DFT results

[r2SCAN meta-GGA] SrAg2 (Imma): closest Ag–Ag contact distance = 2.80 Å, nearest-neighbour Sr–Ag distance = 3.32 Å
[r²SCAN+rVV10] NaAg4Br6 (No. 38): nearest-neighbour Ag–Br distance = 2.69 Å, nearest-neighbour Na–Br distance = 2.79 Å